Calculated properties

[r²SCAN] Ge1 In1 Pt1 (space group R-3m): C_abs/V of a small sphere in water (400–700 nm) = 17 μm²/μm³, C_abs/V of a small sphere in water (700–1350 nm) = 4.9 μm²/μm³
[SevenNet-0 (machine-learned potential)] Cd5S4Te (space group I-4m2): lowest zone-center optical phonon frequency (negative if imaginary) = 31.44 1/cm